PBEsol gives tetragonal barium titanate (space group No. 99) a unit cell volume (Z = 1) of 64.06 Å³.

optB86b-vdW predicts that PbGe (space group No. 216) has a cell volume V (Z = 4) of 263.8 Å³.